Calculated properties

BeAl₂SiAs₄ (I-42m, #121) was studied in r²SCAN, where its unit cell volume equals 334.4 Å³ and its number of atoms in the cell equals 16.

Within r2SCAN+rVV10, CsKWS₄ (cesium potassium tungsten sulfide) (P2₁/m, #11) is found to have a unit cell volume of 424.1 Å³ and a number of formula units Z of 2.

Within r2SCAN+rVV10, CuAsO₃ (Pmma, #51) is found to have a unit cell volume of 245.0 Å³, a number of atoms in the cell of 20 and a volume per atom of 12.25 Å³.

Cd₄S₃Se (R-3m, #166) was studied in PET-OMAD-S (machine-learned potential), where its unit cell volume (hexagonal axes, 24 atoms) equals 488.9 Å³ and its volume per atom equals 20.37 Å³.

Within LDA, Sn2GeSe3 (P-3m1) is found to have a unit cell volume of 143.5 Å³, a number of formula units Z of 1 and a volume per atom of 23.92 Å³.

Within HSE06, MnF₃ (manganese trifluoride) (C2/c, #15) is found to have a unit cell volume of 217.4 Å³ and a number of formula units Z of 4.

Ga₃AlN₂P₂ (Cmm2, #35) was studied in GGA-PBEsol, where its unit cell volume (16 atoms) equals 243.6 Å³ and its volume per atom equals 15.23 Å³.

BaCaCO₃F₂ (P6₃/mmc, #194) was studied in SevenNet-0 (machine-learned potential), where its unit cell volume equals 227.2 Å³ and its number of formula units Z equals 2.

Within r²SCAN, Mo2Ni6Rh (C2/m) is found to have a unit cell volume (Z = 2) of 213.1 Å³.

Ta (Fm-3m) was studied in GGA-PBE, where its unit cell volume (4 atoms) equals 75.44 Å³.

α-Si3N4 (P31c) was studied in MACE-MPA-0+D3(BJ) (machine-learned potential), where its unit cell volume (28 atoms) equals 292.9 Å³ and its volume per atom equals 10.46 Å³.

Within GGA-PBEsol, Sc₄BiS₃ (scandium bismuth sulfide) (I4/mmm, #139) is found to have a unit cell volume (Z = 2) of 312.8 Å³ and a volume per atom of 19.55 Å³.

Within MS1, the Zr-Ti-Al compound ZrTiAl₆ (P-6m2, #187) is found to have a unit cell volume of 133.4 Å³ and a number of formula units Z of 1.

LaGaO3 (I4/mcm) was studied in vdW-DF, where its unit cell volume (20 atoms) equals 252.9 Å³ and its volume per atom equals 12.65 Å³.

MnCuZnP₂ (manganese copper zinc phosphide) (Pm, #6) was studied in r2SCAN+rVV10, where its unit cell volume equals 155.0 Å³, its number of atoms in the cell equals 10 and its volume per atom equals 15.50 Å³.

Within HSE06, InGa2 (I4/mmm) (remark: doubtful: it relaxed to a cell whose proportions differ from the given one's by over 8%) is found to have a unit cell volume (Z = 2) of 127.0 Å³.

Within GGA-PBEsol, Mn₄Rh₈AlSi₃ (manganese rhodium aluminum silicide) (Pm-3m, #221) is found to have a unit cell volume (Z = 1) of 208.0 Å³ and a volume per atom of 13.00 Å³.

NbGa3 (I4/mmm) was studied in GGA-PBE, where its unit cell volume equals 128.9 Å³ and its number of formula units Z equals 2.

Within r²SCAN, the Ba-In-Sn compound Ba₄InSn (C2/c, #15) is found to have a unit cell volume of 1193 Å³, a number of atoms in the cell of 24 and a volume per atom of 49.69 Å³.

Within GGA-PBEsol, NbWTi₂O₈ (niobium tungsten titanium oxide) (C222, #21) is found to have a unit cell volume of 268.2 Å³, a number of formula units Z of 2 and a volume per atom of 11.17 Å³.

Within r2SCAN+D3(BJ), C₁₃H₉BrN₂O₂Se (P2₁/c, #14) is found to have a unit cell volume of 1216 Å³, a number of formula units Z of 4 and a volume per atom of 10.86 Å³.

Within r²SCAN, Ga₂Se₂Te (I4₁md, #109) is found to have a unit cell volume (20 atoms) of 583.4 Å³ and a volume per atom of 29.17 Å³.

Within r2SCAN+rVV10, AuSiAs (Cc, #9) is found to have a unit cell volume of 243.1 Å³ and a number of formula units Z of 4.

Zn3Se2Te (I-4m2) was studied in Stillinger-Weber (force field), where its unit cell volume equals 296.7 Å³ and its number of formula units Z equals 2.

AlGeO₃ (P6₃/mcm, #193) was studied in HSE06, where its unit cell volume equals 233.0 Å³ and its number of atoms in the cell equals 20.

Sc₄Te (scandium telluride) (P-42₁c, #114) was studied in GGA-PBEsol, where its unit cell volume (10 atoms) equals 238.6 Å³ and its volume per atom equals 23.86 Å³.

O3-LiMoO₂ was studied in GGA-PBEsol, where its unit cell volume (hexagonal axes) equals 105.6 Å³ and its number of atoms in the cell equals 12.

Within HSE06, RbKNaSb (rubidium potassium sodium antimonide) (P6₃mc, #186) is found to have a unit cell volume of 318.7 Å³ and a number of formula units Z of 2.

the Y-Zr compound Y₅Zr₃ (Cmmm, #65) was studied in r²SCAN, where its unit cell volume equals 457.1 Å³ and its number of formula units Z equals 2.

TiTaAlC (titanium tantalum aluminum carbide) (P-3m1, #164) was studied in PET-OMat-S (machine-learned potential), where its unit cell volume equals 114.3 Å³ and its number of formula units Z equals 2.

Within HSE06, Y₃Sc₃AsS₅ (Cm, #8) is found to have a unit cell volume (Z = 2) of 473.9 Å³ and a volume per atom of 19.75 Å³.

Within PET-OMat-S (machine-learned potential), NbBSi2 (R3m) (remark: doubtful: it relaxed to a cell whose proportions differ from the given one's by over 8%) is found to have a unit cell volume (hexagonal axes, 12 atoms) of 166.0 Å³.